Computed values

W2Se3Te [P-6m2] was studied in rVV10 (remark: doubtful), where its CBM effective mass equals 0.49 mₑ.